Calculated properties

According to r2SCAN meta-GGA, cubic Tl2CrCl6 [Fm-3m] has a mean field temperature of 251 K, a Curie Weiss temperature of 251 K and a magnon bandwidth of 84 meV.
According to r2SCAN meta-GGA, tetragonal NiAlTeO6 [P42nm] has a mean field temperature of 97 K and a Curie Weiss temperature of -107 K.
According to r²SCAN+U, monoclinic Co2OF3 [C2/m] has a mean field temperature of 1090 K and a Curie Weiss temperature of -251 K.
At the r2SCAN meta-GGA level, tetragonal SrFeAuP [P4/nmm] shows a mean field temperature of 622 K, a Curie Weiss temperature of -1070 K, a magnon bandwidth of 360 meV and a fastest magnon speed of 110 km/s.
According to r²SCAN+rVV10, triclinic Co(C4H6N8)(N3)2 [P-1] has a mean field temperature of 107 K, a Curie Weiss temperature of -107 K, a magnon bandwidth of 18 meV and a fastest magnon speed of 15 km/s.
According to r2SCAN meta-GGA, BaTi4Se8 [R-3m] has a mean field temperature of 266 K and a Curie Weiss temperature of 265 K.
According to r2SCAN meta-GGA, monoclinic Zn4MnO5 [Cm] has a mean field temperature of 322 K, a Curie Weiss temperature of -312 K and a magnon bandwidth of 34 meV.
At the r2SCAN meta-GGA level, tetragonal Sc3TiZn4 [P4/mmm] shows a mean field temperature of 128 K, a magnon bandwidth of 126 meV and a fastest magnon speed of 40 km/s.
According to r²SCAN+U, triclinic Li2MnV(PO4)2(OH)2 [P-1] has a mean field temperature of 81 K, a Curie Weiss temperature of 64 K, a magnon bandwidth of 31 meV and a fastest magnon speed of 0.90 km/s.